Compound & Space group & System & Functional & Remark & Result \\
\hline
Mg3Pt12Sn & P4/mmm & - & DFT-r2SCAN & - & Sn-site Vzz 2.37 ×10²¹ V/m²; electric field gradient asymmetry η at the tin nucleus 0.00 \\
ordered Mg0.8Cd0.2Se & R3m & (11-23) surface & DFT-r2SCAN & may be polar & surface energy 0.61 J m-2 \\
Zr3CN2 & Cm & - & DFT-PBEsol & - & volume 12.4 Å³ per atom \\
Cr2MnRuN & Amm2 & - & DFT-r2SCAN & - & orbital-resolved DOS at EF for Cr 3d (eV⁻¹ per Cr atom) 0.59; orbital-resolved DOS at EF for Mn 3d (eV⁻¹ per Mn atom) 0.28; orbital-resolved DOS at EF for Ru 4d (eV⁻¹ per Ru atom) 0.99; orbital-resolved DOS at EF for N 2p (eV⁻¹ per N atom) 0.089 \\
CaCo2AsP & I4mm & - & DFT-r2SCAN & - & orbital-resolved DOS at EF for Ca 3d (eV⁻¹ per Ca atom) 0.26; orbital-resolved DOS at EF for Co 3d (eV⁻¹ per Co atom) 0.61; orbital-resolved DOS at EF for As 4s (eV⁻¹ per As atom) 0.026; orbital-resolved DOS at EF for As 4p (eV⁻¹ per As atom) 0.25; orbital-resolved DOS at EF for P 3p (eV⁻¹ per P atom) 0.21 \\
In2GeSe & I-42d & - & r²SCAN+rVV10 & - & bulk modulus 51 GPa \\
CaNb2Ir2 & I4/mmm & - & DFT-r2SCAN & - & computed fundamental gap including spin–orbit effects 0.00 eV \\
YPS & Pnma & - & r²SCAN+rVV10 & - & magnetization M 0.00 μB per atom \\
Fm-3m LuN(100) on P42/mnm SnO2(110) & - & - & r²SCAN+rVV10 & - & interfacial work of separation 1.31 J m-2; d_min (film–substrate) 2.21 Å; interface dipole -1.99 eV \\
RbKO & F-43m & - & MVS & - & median of the optical transition energies 7.703 eV \\
BiHgInS4 & Imma & - & r²SCAN+rVV10 & - & E_hull 52 meV per atom; E_coh per atom 3.08 eV/atom; calculated density 6.21 g cm⁻³; ΔEf with SOC -0.427 eV/atom \\
LaCo2GaC & Cmcm & - & DFT-r2SCAN & - & size of the Co NMR quadrupolar coupling CQ 24.0 MHz; highest nuclear quadrupole resonance frequency of cobalt 5.01 MHz; Ga-site Vzz 7.37 ×10²¹ V/m²; electric field gradient asymmetry η at the gallium nucleus 0.53; size of the Ga NMR quadrupolar coupling CQ 30.5 MHz; highest nuclear quadrupole resonance frequency of gallium 15.9 MHz \\
ScMg3Cu8 & R3m & - & DFT-r2SCAN & - & real part of the relative permittivity at 633 nm -14; optical dielectric constant (imaginary part, 633 nm) 14 \\
Cu2Al2TeS3 & C2 & - & DFT-r2SCAN & - & shear modulus μ 35 GPa; Young's modulus 90 GPa \\
SrAg3Au & I4mm & - & DFT-r2SCAN & - & shear modulus μ 14.9 GPa; Young's modulus 41.5 GPa; negative ratio of transverse to axial strain 0.39; calculated density 8.83 g cm⁻³; bulk modulus 61.8 GPa; A^U 0.87 \\
BaSr4Au2O8 & I4/mmm & point defect O_i & r²SCAN with HSE06 band edges & - & zero-phonon transition energy for hole capture by the q = -2 defect 1.71 eV \\
ZnSeF & C2 & +1.6% (001) biaxial strain & DFT-HSE06 & without LO-TO splitting & highest Γ-point phonon frequency 498 cm^-1 \\
Pd6AgBi2 & C2/m & - & DFT-r2SCAN & - & density of states at the Fermi level 0.39 per eV per atom \\
Cs2S2 & Immm & - & r²SCAN+rVV10 and r²SCAN & - & Frohlich constant for electrons 2.91; electron-polaron binding energy Eb 61 meV; effective mass of the electron polaron 1.2 m_0; Fröhlich coupling constant α for holes 4.51; polaron binding energy Ep (holes) 98 meV; m_pol (holes) 4.9 m_0 \\
La2Pd3AgZn4 & P-4m2 & - & DFT-r2SCAN & - & unscreened plasma energy of the conduction electrons 4.77 eV; smallest principal value of unscreened ħω_p 3.94 eV; position of the lowest plasmon resonance 10.95 eV; Q_LSP (−ε′/ε″) at 633 nm 0.60; solar absorptivity of the opaque material 32 %; fraction of daylight transmitted by a 10-nm-thick film 33 % \\
InAsO3 & Pnma & - & DFT-r2SCAN & - & electron effective mass along c 0.75 m_0; conduction-band effective mass along a 0.91 m_0; effective mass of electrons along the crystallographic b axis 1.0 m_0 \\
Pd2RhO6 & P42/mnm & - & DFT-r2SCAN & - & magnetic transition temperature (MFA) 77 K; θCW 77 K \\
non-crystalline As–Se–S (35 at.% As, 45 at.% Se and 20 at.% S) & - & - & r²SCAN with HSE06's shift & a learned potential made the glass; this method failed a lab check: Tauc gap, between like materials & computed optical band gap Eg from the Tauc plot 1.678 eV \\
Ba2Sr2LiZn & Amm2 & - & DFT-r2SCAN & - & DOS within ~0.2 eV of EF 1.137 states/eV per atom \\